DFT results

Calculations on Fd-3m TiW(100) [bcc (100)] on P4/nmm BaZrN2(001) with r²SCAN+rVV10 with HSE06 band edges (remark: this method failed a lab check: a barrier's change between two metals on one substrate) yield an n-type Schottky barrier of -0.05 eV and a p-type Schottky barrier of 2.03 eV.